Computed values

tetragonal SnMnFe2 (I4mm) by r²SCAN -> shear modulus 47.7 GPa, Young's modulus 125 GPa, Poisson's ratio σ 0.31, mass per unit volume 8.09 g/cm³, modulus of hydrostatic compression 112 GPa, universal anisotropy index A^U 0.86
orthorhombic Cs3OCl (Pnma), conduction-band electrons by HSE06 with spin–orbit coupling -> S (900 K, doping 1e+18 cm⁻³) -512 μV/K, S (900 K, doping 1e+19 cm⁻³) -316 μV/K, S (900 K, doping 1e+20 cm⁻³) -137 μV/K
orthorhombic Pd4SbTe (Cmc21) by r²SCAN -> volume 19.7 Å³ per atom
monoclinic PtNiSc2Sb2 (Pm) by r²SCAN -> electron eff. mass (8° off the (100) normal) 0.66 m_e, electron effective mass along the b axis 1.3 m_e, electron effective mass in a direction tilted 8 degrees from the c axis 1.6 m_e
rhombohedral CaSrLi2Cl6 (R3) by r²SCAN+rVV10 -> volume 23.6 Å³ per atom
titanium(IV) oxide(B) by r²SCAN -> mass per unit volume 3.72 g/cm³, formation energy with respect to competing phases -149 meV per atom, E_coh per atom 6.78 eV/atom; vs expt.: density 3.73 g/cm³ (TiO2(B), monoclinic); TiO2 (phase not stated): cohesive energy 6.59 eV per atom
CaHfTi2O7 (P-1), Ti vacancy, site 2i at 0.08 0.48 0.25 by r²SCAN with HSE06 band edges -> unpaired electron count at charge +4 0.00, unpaired electron count at charge +3 1, unpaired electron count at charge +2 0.00, unpaired electron count at charge +1 1, unpaired electron count at charge 0 2, unpaired electron count at charge -3 1
K2ReCl4F2 (I4/mmm) by r²SCAN+rVV10 -> conduction-band density-of-states effective mass 13 m_e, effective conduction band density of states (300 K) 1.1e+21 cm⁻³, splitting between the lowest CB and the next like-spin CB 0.53 eV, mh* 3.5 m_e, hole density-of-states effective mass 4.5 m_e, valence-band effective DOS at 300 K 2.4e+20 cm⁻³